Q: What does r²SCAN+rVV10 give for Cs2BeMnCl6 (Fm-3m)?
A: The unit cell volume (40 atoms) is 949.6 Å³.

Q: What does r²SCAN+U+rVV10 give for TlFeCl3F (Amm2)?
A: The unit cell volume is 290.9 Å³, the number of formula units Z is 2 and the volume per atom is 24.24 Å³.

Q: What does PBE give for Ag2AlGaSe4 (Ama2)?
A: The unit cell volume is 827.6 Å³ and the number of formula units Z is 4.

Task: estimate the r²SCAN+U result for Cs2ScPu3O12 (C2/m).
Answer: unit cell volume (36 atoms) 647.3 Å³ and volume per atom 17.98 Å³

Task: estimate the PBEsol result for Lu2TaNbO8 (P2).
Answer: unit cell volume 140.2 Å³ and number of atoms in the cell 12

Q: What does r²SCAN+SOC give for CsCN (cesium cyanide) (Pmmn)?
A: The unit cell volume (6 atoms) is 188.7 Å³.

Task: estimate the PBE result for nantokite (copper(I) chloride).
Answer: unit cell volume 159.7 Å³, number of atoms in the cell 8 and volume per atom 19.97 Å³

Q: What does HSE06 give for NbMnNiAl (F-43m) (remark: doubtful: a missing or small moment may come from starting with too little spin, or none)?
A: The unit cell volume (16 atoms) is 210.0 Å³ and the volume per atom is 13.13 Å³.

Task: estimate the PBE result for SrAl2SnO6 (R32).
Answer: unit cell volume (hexagonal axes) 323.1 Å³ and number of atoms in the cell 30

Task: estimate the PET-OMAD-S (machine-learned potential) result for Sn3S2Se (P-3m1).
Answer: unit cell volume 293.6 Å³ and number of formula units Z 2

Q: What does r2SCAN give for Ca2Os3Rh (P63/mmc)?
A: The unit cell volume is 212.8 Å³ and the number of atoms in the cell is 12.

Task: estimate the MACE-MPA-0 (machine-learned potential) result for NiPtSi (P-62m).
Answer: unit cell volume (9 atoms) 119.6 Å³ and volume per atom 13.29 Å³

Q: What does PBEsol give for B20 cobalt monosilicide?
A: The unit cell volume is 84.42 Å³ and the number of formula units Z is 4.

Task: estimate the r2SCAN result for La3Te4 (I-43d).
Answer: unit cell volume 916.7 Å³, number of atoms in the cell 28 and volume per atom 32.74 Å³

Task: estimate the MS-B86bl result for TaInO2 (R-3m).
Answer: unit cell volume (hexagonal axes) 180.4 Å³, number of formula units Z 3 and volume per atom 15.03 Å³

Task: estimate the r2SCAN result for YAuSb2 (P4/nmm).
Answer: unit cell volume (8 atoms) 194.1 Å³